Calculated properties

We ran r²SCAN+rVV10 on P63/mmc Tl(10-11) on P63/mmc La(0001) and found that its work of separation is 1.66 J m-2, its minimum interfacial distance is 3.27 Å and its work function difference (Tl minus La) is 0.34 eV.
We ran r²SCAN+rVV10 on an orthorhombic silver(III) oxide (010)/triclinic HZO(001) [baddeleyite (001)] junction and found that its work of separation is 1.84 J m-2, its minimum interfacial distance is 1.96 Å and its interfacial dipole is -0.621 eV.
When a cubic potassium bromide (100)/tetragonal potassium tetrachloropalladate(II) (001) junction is calculated with r²SCAN+rVV10, the work of separation is 0.225 J m-2, the minimum interfacial distance is 3.20 Å and the interfacial dipole is 1.21 eV.
We ran r²SCAN+rVV10 on Fd-3m ZnFe2O4(100) on I4/mmm K2UO4(001) and found that its work of separation is 1.30 J m-2, its minimum interfacial distance is 1.83 Å and its interfacial dipole is 2.77 eV.
When Fe2P-structured palladium silicide (0001) covered by lead(111) is calculated with r²SCAN+rVV10, the work of separation is 1.76 J m-2, the W_ad (capped at 2γ_metal) is 0.93 J m-2, the equilibrium contact angle is 0 ° and the equilibrium interface separation d_eq is 2.05 Å.
When a tetragonal Cs2HgO2(101)/cubic gallium arsenide (100) junction, lattice match 2 is calculated with r²SCAN+rVV10, the work of separation is 0.523 J m-2, the minimum interfacial distance is 1.83 Å and the interfacial dipole is -2.28 eV.
We ran r²SCAN+rVV10 on a cubic ScPd3(100)/cubic strontium titanate (100) junction (remark: this method failed a lab check: work of separation) and found that its work of separation is 2.01 J m-2.
When P-3m1 Zr5Te6(10-10) on Pbcn Mo2C(101) is calculated with r²SCAN+rVV10, the work of separation is 2.71 J m-2, the minimum interfacial distance is 2.20 Å and the work function difference (Zr5Te6 minus Mo2C) is -0.12 eV.
We ran r²SCAN+rVV10 on Sc-terminated aluminium diboride-structured scandium diboride (11−21) covered by cobalt aluminide (110) and found that its work of separation is 2.36 J m-2, its W_ad (capped at 2γ_metal) is 2.36 J m-2, its equilibrium contact angle is 97 ° and its equilibrium interface separation d_eq is 1.85 Å.
We ran r²SCAN+rVV10 on a cubic Nb3Pt(110)/cubic cadmium fluoride (110) junction, lattice match 2 (remark: this method failed a lab check: work of separation) and found that its work of separation is 2.96 J m-2.
When X1 oxyorthosilicate-structured lanthanum oxyorthosilicate (100) covered by nickel(001) is calculated with r²SCAN+rVV10 (remark: this method failed a lab check: a work of adhesion's change between two substrates), the work of separation is 1.42 J m-2, the W_ad (capped at 2γ_metal) is 1.42 J m-2 and the equilibrium contact angle is 121 °.
When Fm-3m VN(100) on R-3m SrSn2As2(0001) is calculated with r²SCAN+rVV10, the work of separation is 0.561 J m-2, the minimum interfacial distance is 2.80 Å and the work function difference (VN minus SrSn2As2) is -0.0466 eV.
We ran r²SCAN+rVV10 on a tetragonal KGa3(110)/orthorhombic germanium monosulfide (100) junction and found that its work of separation is 0.545 J m-2, its minimum interfacial distance is 2.68 Å and its interfacial dipole is -1.38 eV.
When R-3m Bi3Se4(0001) on F-43m SiGe(110) is calculated with r²SCAN+rVV10 (remark: this method failed a lab check: work of separation), the work of separation is 1.40 J m-2.
We ran r²SCAN+rVV10 on a cubic YMg(100)/tetragonal AgLaOS(001) junction, lattice match 2 (remark: this method failed a lab check: work of separation) and found that its work of separation is 2.67 J m-2.
We ran r²SCAN+rVV10 on an orthorhombic Ru2Si(001)/cubic iridium(110) junction and found that its work of separation is 6.02 J m-2, its minimum interfacial distance is 2.43 Å and its work function difference (Ru2Si minus Ir) is -0.389 eV.
We ran r²SCAN+rVV10 on P-3m1 SrMg2Sb2(0001) on F-43m GaAs(111)B and found that its work of separation is 1.19 J m-2, its minimum interfacial distance is 2.59 Å and its interfacial dipole is -1.61 eV.
When a cubic lithium fluoride (100)/cubic lithium hydride (100) junction is calculated with r²SCAN+rVV10, the work of separation is 0.898 J m-2, the minimum interfacial distance is 2.00 Å and the interfacial dipole is -0.846 eV.
We ran r²SCAN+rVV10 on P63/mmc Ti(0001) on P-4m2 CdZnTe2(100) [zincblende (110)] (remark: this method failed a lab check: work of separation) and found that its work of separation is 2.23 J m-2.
We ran r²SCAN+rVV10 on a hexagonal molybdenum phosphide (10-10)/hexagonal gallium nitride (10-10) junction (remark: this method failed a lab check: work of separation) and found that its work of separation is 1.74 J m-2.
We ran r²SCAN+rVV10 on an orthorhombic titanium monosilicide (110)/hexagonal niobium diselenide (0001) junction and found that its work of separation is 1.09 J m-2, its minimum interfacial distance is 2.42 Å and its work function difference (TiSi minus NbSe2) is -1.65 eV.
When Fd-3m MgAl2O4(110) on F-43m GaAs(110) is calculated with r²SCAN+rVV10, the work of separation is 1.12 J m-2, the minimum interfacial distance is 1.94 Å and the interfacial dipole is -1.21 eV.
When I-42d ZnSnP2(110) on I-42d CuInSe2(110) is calculated with r²SCAN+rVV10, the work of separation is 1.49 J m-2, the minimum distance across the interface is 2.22 Å and the interfacial dipole is 0.03 eV.
When a cubic beryllium telluride (110)/cubic zinc gallate (110) junction is calculated with r²SCAN+rVV10, the work of separation is 1.91 J m-2, the minimum interfacial distance is 1.49 Å and the interfacial dipole is 0.03 eV.
When Fm-3m Co2FeAl(111) on R-3m RbDyO2(0001) is calculated with r²SCAN+rVV10 (remark: this method failed a lab check: work of separation), the work of separation is 0.38 J m-2.
When an orthorhombic SrNbO3(100)/rhombohedral RbLaSe2(10-14) junction is calculated with r²SCAN+rVV10 (remark: this method failed a lab check: work of separation), the work of separation is 0.867 J m-2.
When a cubic tantalum nitride (100)/cubic Mo3Al2C(100) junction is calculated with r²SCAN+rVV10, the work of separation is 3.77 J m-2, the minimum interfacial distance is 2.02 Å and the work function difference (TaN minus Mo3Al2C) is -1.17 eV.
We ran r²SCAN+rVV10 on I4mm Pb2ZrTiO6(110) [perovskite (100)] on Ibam SiSe2(110), fit 2 and found that its work of separation is 0.312 J m-2, its minimum interfacial distance is 2.88 Å and its interfacial dipole is 0.250 eV.
When rock salt-structured sodium chloride (110) covered by chromium(110) is calculated with r²SCAN+rVV10 (remark: this method failed a lab check: a work of adhesion's change between two substrates), the work of separation is 0.70 J m-2, the W_ad (capped at 2γ_metal) is 0.70 J m-2 and the equilibrium contact angle is 141 °.
We ran r²SCAN+rVV10 on a cubic triiron silicide (110)/orthorhombic CaAg(001) junction and found that its work of separation is 2.29 J m-2, its minimum interfacial distance is 2.71 Å and its work function difference (Fe3Si minus CaAg) is 1.62 eV.
We ran r²SCAN+rVV10 on a cubic beryllium sulfide (110)/tetragonal bismuth oxyselenide (103) junction and found that its work of separation is 0.63 J m-2, its minimum interfacial distance is 1.55 Å and its interfacial dipole is 1.24 eV.
When an orthorhombic InGaN2(100) [wurtzite (11-20)]/rhombohedral Ba3Nb2O8(0001) junction is calculated with r²SCAN+rVV10, the work of separation is 0.780 J m-2, the minimum interfacial distance is 2.24 Å and the interfacial dipole is 2.74 eV.